crystal; symmetry; system; functional; remark; result
ordered Mg0.5Zn0.5O; #166; -; LDA+U; doubtful: it includes the strain energy of another functional's geometry; total-energy difference E − E_Cm -31.66 meV atom⁻¹
Ca4AgAu3; #139; -; r2SCAN; -; E_form -0.7 eV per atom
Mo3ReS6Te2; #25; neutral point defect Te_S (site 3 of 3), 24-atom cell, μ_i = μ_i(pure element); MACE-MPA-0 (machine-learned potential); doubtful: it includes the strain energy of another functional's geometry; formation enthalpy 1.2 eV
antiperovskite Ce3AlN; Pm-3m; -; r2SCAN; the magnetic order is undecided; net magnetic moment μ 0.0 μ_B/atom
a-As0.5Se0.34Te0.16; -; -; r2SCAN+rVV10; a learned potential made the glass; density d 4.76 g/cc
ZnCoGeO4; Cmcm; -; HSE06; -; maximum magnitude of the atomic-sphere moment μ(Co) 2.63 μB
C16H40CuN14; #87; -; r2SCAN+rVV10; -; "number of 3d electrons per copper atom in filled states 9.4; occupied Cu 3d band centre relative to the VBM -2.52 eV; number of 2p electrons per carbon atom in filled states 3.1; occupied C 2p band centre relative to the VBM -5.81 eV; number of 2p electrons per nitrogen atom in filled states 3.2; occupied N 2p band centre relative to the VBM -5.25 eV"
KFeF6; #148; -; PET-OMat-S (machine-learned potential); -; lowest ω_opt(Γ) (< 0 if imaginary) 53.04 1/cm